Ca1 F6 In1 V1 (P312) | HSE06 hybrid DFT | V/N 18.4 Å3/atom
Cr1 Fe2 Pt1 (P4/mmm) | r2SCAN meta-GGA | bulk modulus 176 GPa
Cu1 Mn1 O14 P4 Ra2 (P1) | r2SCAN+U | electron DOS effective mass 15 mₑ | electron effective density of states (Nc) at room temperature 1.5e+21 cm^-3 | spacing of the two lowest conduction bands in the spin channel of the CBM 3.35 eV | hole DOS mass m<sub>dh</sub> 19 mₑ | valence-band effective DOS at room temperature 2.1e+21 cm^-3 | splitting between the top valence band and the next same-spin band 0.90 eV
Al1 Ca4 P1 (P2/c) | r2SCAN meta-GGA | abs. cross section per particle volume (small sphere in water, 400–700 nm) 25 μm²/μm³ | abs. cross section per particle volume (small sphere in water, 700–1350 nm) 7.5 μm²/μm³